{"compound": "tetragonal Zn4Li10O9", "space_group": "P42/nmc", "method": "r²SCAN", "Cv (T = 50 K) [J/(mol K)]": 37, "Cv (T = 100 K) [J/(mol K)]": 126, "Cv (T = 200 K) [J/(mol K)]": 313, "Cv (T = 298 K) [J/(mol K)]": 421, "Cv (T = 600 K) [J/(mol K)]": 527, "Cv (T = 1000 K) [J/(mol K)]": 557}
{"compound": "monoclinic GaAuMg3", "space_group": "C2/m", "method": "r²SCAN", "convex hull distance ΔE_hull [meV per atom]": 69, "E_coh [eV/atom]": 2.59, "density of states at the Fermi level [per eV per atom]": 0.33, "unenhanced Sommerfeld coefficient γ [mJ/(mol K²)]": 3.90, "mass density [g/cm³]": 5.74, "formation energy with SOC [eV/atom]": -0.317}
{"compound": "monoclinic Ga3CuNi6", "space_group": "P21/m", "method": "r²SCAN", "convex hull distance ΔE_hull [meV per atom]": 53, "E_coh [eV/atom]": 4.28, "density of states at the Fermi level [per eV per atom]": 0.52, "unenhanced Sommerfeld coefficient γ [mJ/(mol K²)]": 12.3, "mass density [g/cm³]": 9.13}
{"compound": "W0.51Y0.2Al0.17Ta0.12 metallic glass", "method": "r²SCAN", "remark": "a learned potential made the glass; some cells are partly ordered", "vibrational entropy at 300 K [k_B per atom]": 4.47, "phonon zero-point energy [meV per atom]": 28.3}
{"compound": "Sr2ZnGa", "space_group": "Fm-3m", "method": "r²SCAN", "convex hull distance ΔE_hull [meV per atom]": 63, "E_coh [eV/atom]": 2.27, "density of states at the Fermi level [per eV per atom]": 0.77, "unenhanced Sommerfeld coefficient γ [mJ/(mol K²)]": 7.24, "mass density [g/cm³]": 4.41}
{"compound": "hexagonal Mo3GaSe3", "space_group": "P63/m", "method": "r²SCAN", "convex hull distance ΔE_hull [meV per atom]": 115, "E_coh [eV/atom]": 4.35, "density of states at the Fermi level [per eV per atom]": 0.015, "unenhanced Sommerfeld coefficient γ [mJ/(mol K²)]": 0.28, "mass density [g/cm³]": 6.59}
{"compound": "triclinic PtAg2TlBr8", "space_group": "P-1", "method": "r2SCAN+rVV10", "convex hull distance ΔE_hull [meV per atom]": 74, "E_coh [eV/atom]": 2.64, "density of states at the Fermi level [per eV per atom]": 0.24, "unenhanced Sommerfeld coefficient γ [mJ/(mol K²)]": 6.8, "mass density [g/cm³]": 6.13, "formation energy with SOC [eV/atom]": -0.408}
{"compound": "trigonal ZnO3H4", "space_group": "P31c", "method": "a learned potential, harmonic, at constant volume, without any electrons' part, on a structure that the potential relaxed and DFT didn't", "MLIP harmonic C_V(298 K) [J/(mol K)]": 103.2}